First-principles data

PdAg (space group P-6m2) was studied in BEEF-vdW, where its unit cell volume equals 34.03 Å³ and its number of formula units Z equals 1.
Within r2SCAN meta-GGA, AlNbO4 (space group P21212) is found to have a unit cell volume (Z = 2) of 121.9 Å³ and a volume per atom of 10.16 Å³.
HgTe (space group F-43m) was studied in PET-OMat-S (machine-learned potential), where its unit cell volume (Z = 4) equals 296.6 Å³.
AgAl7 (space group P-1) was studied in PET-OMAD-S (machine-learned potential), where its unit cell volume equals 130.6 Å³ and its number of formula units Z equals 1.
AlB3P4 (space group R3m) was studied in DFT (PBEsol), where its unit cell volume (hexagonal axes) equals 322.4 Å³ and its number of formula units Z equals 3.
Within r2SCAN meta-GGA, Ba7O5(O2)2 (space group P-1) is found to have a unit cell volume (Z = 1) of 316.0 Å³ and a volume per atom of 19.75 Å³.
Within r2SCAN meta-GGA, HfTaGe2 (space group P4/mmm) is found to have a unit cell volume of 74.87 Å³, a number of formula units Z of 1 and a volume per atom of 18.72 Å³.
alpha-quartz GeO2 (space group P3221) was studied in rigid-ion Morse (force field), where its unit cell volume equals 149.6 Å³ and its number of atoms in the cell equals 9.